Computed values

Te in P3$_1$21 / DFT-PBEsol (remark: doubtful: it relaxed to a cell whose proportions differ from the given one's by over 8%) / lowest optical phonon at the zone centre (negative if imaginary) 81.52 cm⁻¹